Calculated properties

poitevinite (CuSO4·H2O) | r2SCAN+U+rVV10 | distance to the convex hull 0.0 meV atom⁻¹ | density 3.43 g/cm³